CaZn(AsO4)F [#15] | r2SCAN shifted to the HSE06 gap | refractive index at long wavelengths: 1.72 | electronic permittivity: 2.97 | refractive index at 589 nm: 1.74 | birefringence at long wavelengths: 0.031 | birefringence at 589 nm: 0.033 | Abbe number: 57
Ba3Cr2TaO9 [#40] | r2SCAN+U shifted to the HSE06 gap | refractive index at long wavelengths: 2.49 | electronic permittivity: 6.19 | refractive index at 589 nm: 1.69 | birefringence at long wavelengths: 0.200 | birefringence at 589 nm: 1.217 | onset of direct absorption at 1 per μm: 1.25 eV
Sr2InAlSe5 [#36] | r2SCAN+rVV10 shifted to the HSE06 gap | refractive index at long wavelengths: 2.50 | electronic permittivity: 6.24 | refractive index at 589 nm: 2.73 | birefringence at long wavelengths: 0.052 | birefringence at 589 nm: 0.070 | onset of direct absorption at 1 per μm: 2.30 eV
Cs3Na2I3Cl2 [#139] | r2SCAN+rVV10 shifted to the HSE06 gap | refractive index at long wavelengths: 1.69 | electronic permittivity: 2.84 | refractive index at 589 nm: 1.72 | birefringence at long wavelengths: 0.005 | birefringence at 589 nm: 0.005 | Abbe number: 30
Na3ErSb2Te6 [#12] | r2SCAN+rVV10 shifted to the HSE06 gap | refractive index at long wavelengths: 3.41 | electronic permittivity: 11.6 | refractive index at 589 nm: 6.09 | birefringence at long wavelengths: 0.479 | birefringence at 589 nm: 3.270 | onset of direct absorption at 1 per μm: 2.05 eV
Li3PaSn2S6 [#12] | r2SCAN shifted to the HSE06 gap | refractive index at long wavelengths: 2.70 | electronic permittivity: 7.28 | refractive index at 589 nm: 2.99 | birefringence at long wavelengths: 0.288 | birefringence at 589 nm: 0.402 | onset of direct absorption at 1 per μm: 2.33 eV
C14H10BrN3 [#9] | r2SCAN+rVV10 shifted to the HSE06 gap | refractive index at long wavelengths: 1.98 | electronic permittivity: 3.91 | refractive index at 589 nm: 2.16 | birefringence at long wavelengths: 0.664 | birefringence at 589 nm: 0.893 | Abbe number: 4.9
Ag2MgSiTe4 [#121] | r2SCAN+rVV10 shifted to the HSE06 gap | refractive index at long wavelengths: 2.79 | electronic permittivity: 7.76 | refractive index at 589 nm: 3.23 | birefringence at long wavelengths: 0.121 | birefringence at 589 nm: 0.342 | onset of direct absorption at 1 per μm: 1.51 eV
Li4BiNiO6 [#5] | r2SCAN+U shifted to the HSE06 gap | refractive index at long wavelengths: 2.12 | electronic permittivity: 4.51 | refractive index at 589 nm: 2.26 | birefringence at long wavelengths: 0.214 | birefringence at 589 nm: 0.263 | onset of direct absorption at 1 per μm: 2.38 eV
C6H5BrN2 [#14] | r2SCAN+rVV10 shifted to the HSE06 gap | refractive index at long wavelengths: 1.84 | electronic permittivity: 3.40 | refractive index at 589 nm: 1.94 | birefringence at long wavelengths: 0.394 | birefringence at 589 nm: 0.421 | onset of direct absorption at 1 per μm: 2.72 eV
Li3FeIn2O6 [#12] | r2SCAN+U shifted to the HSE06 gap | refractive index at long wavelengths: 1.95 | electronic permittivity: 3.81 | refractive index at 589 nm: 2.00 | birefringence at long wavelengths: 0.092 | birefringence at 589 nm: 0.103 | Abbe number: 26
PmCoH6 [#166] | r2SCAN shifted to the HSE06 gap | refractive index at long wavelengths: 2.44 | electronic permittivity: 5.94 | refractive index at 589 nm: 2.56 | birefringence at long wavelengths: 0.056 | birefringence at 589 nm: 0.071 | Abbe number: 16
SbNSe [#14] | r2SCAN+rVV10 shifted to the HSE06 gap | refractive index at long wavelengths: 2.50 | electronic permittivity: 6.26 | refractive index at 589 nm: 2.99 | birefringence at long wavelengths: 0.425 | birefringence at 589 nm: 0.911 | onset of direct absorption at 1 per μm: 2.18 eV
TaS4 [#15] | r2SCAN+rVV10 shifted to the HSE06 gap | refractive index at long wavelengths: 2.76 | electronic permittivity: 7.60 | refractive index at 589 nm: 3.31 | birefringence at long wavelengths: 0.574 | birefringence at 589 nm: 1.449 | onset of direct absorption at 1 per μm: 1.75 eV
C3H5N9O3 [#4] | r2SCAN+rVV10 shifted to the HSE06 gap | refractive index at long wavelengths: 1.73 | electronic permittivity: 2.98 | refractive index at 589 nm: 1.76 | birefringence at long wavelengths: 0.147 | birefringence at 589 nm: 0.156 | Abbe number: 33
CaAu2SnSe4 [#23] | r2SCAN+rVV10 shifted to the HSE06 gap | refractive index at long wavelengths: 2.71 | electronic permittivity: 7.37 | refractive index at 589 nm: 3.03 | birefringence at long wavelengths: 0.268 | birefringence at 589 nm: 0.338 | onset of direct absorption at 1 per μm: 2.57 eV
Eu(SCN)2 [#15] | r2SCAN shifted to the HSE06 gap | refractive index at long wavelengths: 2.00 | electronic permittivity: 4.00 | refractive index at 589 nm: 2.09 | birefringence at long wavelengths: 0.441 | birefringence at 589 nm: 0.489 | Abbe number: 11
C9H20N4 [#36] | r2SCAN+rVV10 shifted to the HSE06 gap | refractive index at long wavelengths: 1.65 | electronic permittivity: 2.71 | refractive index at 589 nm: 1.67 | birefringence at long wavelengths: 0.179 | birefringence at 589 nm: 0.199 | Abbe number: 45
C16H32Cl2Ga2N2O2 [#2] | r2SCAN+rVV10 shifted to the HSE06 gap | refractive index at long wavelengths: 1.67 | electronic permittivity: 2.80 | refractive index at 589 nm: 1.71 | birefringence at long wavelengths: 0.220 | birefringence at 589 nm: 0.275 | Abbe number: 21
RbBi3O4Cl2 [#38] | r2SCAN shifted to the HSE06 gap+SOC | refractive index at long wavelengths: 2.13 | electronic permittivity: 4.54 | refractive index at 589 nm: 2.22 | birefringence at long wavelengths: 0.179 | birefringence at 589 nm: 0.210 | Abbe number: 17
Rb2K3TcO6 [C2/m] | r2SCAN shifted to the HSE06 gap | refractive index at long wavelengths: 2.06 | electronic permittivity: 4.24 | refractive index at 589 nm: 2.22 | birefringence at long wavelengths: 0.037 | birefringence at 589 nm: 0.052 | Abbe number: 7.4
KCaI3 [#63] | r2SCAN shifted to the HSE06 gap+SOC | refractive index at long wavelengths: 1.88 | electronic permittivity: 3.53 | refractive index at 589 nm: 1.93 | birefringence at long wavelengths: 0.009 | birefringence at 589 nm: 0.010 | Abbe number: 25
BaGa4Te7 [#31] | r2SCAN+rVV10 shifted to the HSE06 gap | refractive index at long wavelengths: 2.94 | electronic permittivity: 8.65 | refractive index at 589 nm: 3.55 | birefringence at long wavelengths: 0.180 | birefringence at 589 nm: 0.290 | onset of direct absorption at 1 per μm: 1.91 eV
Y2CuInTe4 [Cmcm] | r2SCAN+rVV10 shifted to the HSE06 gap | refractive index at long wavelengths: 3.26 | electronic permittivity: 10.6 | refractive index at 589 nm: 3.96 | birefringence at long wavelengths: 0.067 | birefringence at 589 nm: 0.225 | onset of direct absorption at 1 per μm: 1.21 eV
C6H12Cl4N2O2Sn [#2] | r2SCAN+rVV10 shifted to the HSE06 gap | refractive index at long wavelengths: 1.69 | electronic permittivity: 2.84 | refractive index at 589 nm: 1.71 | birefringence at long wavelengths: 0.096 | birefringence at 589 nm: 0.106 | Abbe number: 41
NaCaVO4 [#63] | r2SCAN shifted to the HSE06 gap | refractive index at long wavelengths: 1.84 | electronic permittivity: 3.40 | refractive index at 589 nm: 1.88 | birefringence at long wavelengths: 0.068 | birefringence at 589 nm: 0.073 | Abbe number: 31
Ag4TeO5 [#87] | r2SCAN shifted to the HSE06 gap | refractive index at long wavelengths: 2.67 | electronic permittivity: 7.13 | refractive index at 589 nm: 2.66 | birefringence at long wavelengths: 0.009 | birefringence at 589 nm: 0.612 | onset of direct absorption at 1 per μm: 1.01 eV
RbNa2ScBr6 [#146] | r2SCAN+rVV10 shifted to the HSE06 gap | refractive index at long wavelengths: 1.75 | electronic permittivity: 3.06 | refractive index at 589 nm: 1.79 | birefringence at long wavelengths: 0.007 | birefringence at 589 nm: 0.009 | Abbe number: 26
Ca4Nb2O9 [#14] | r2SCAN shifted to the HSE06 gap | refractive index at long wavelengths: 2.04 | electronic permittivity: 4.16 | refractive index at 589 nm: 2.09 | birefringence at long wavelengths: 0.034 | birefringence at 589 nm: 0.038 | Abbe number: 29
Rb4Hf5O12 [P-3m1] | r2SCAN shifted to the HSE06 gap | refractive index at long wavelengths: 1.92 | electronic permittivity: 3.69 | refractive index at 589 nm: 1.95 | birefringence at long wavelengths: 0.002 | birefringence at 589 nm: 0.002 | Abbe number: 44
RaZnAsF [#129] | r2SCAN shifted to the HSE06 gap | refractive index at long wavelengths: 2.68 | electronic permittivity: 7.16 | refractive index at 589 nm: 3.00 | birefringence at long wavelengths: 0.295 | birefringence at 589 nm: 0.494 | onset of direct absorption at 1 per μm: 2.38 eV
C7H10NO5P [#2] | r2SCAN+rVV10 shifted to the HSE06 gap | refractive index at long wavelengths: 1.73 | electronic permittivity: 3.00 | refractive index at 589 nm: 1.77 | birefringence at long wavelengths: 0.319 | birefringence at 589 nm: 0.358 | Abbe number: 26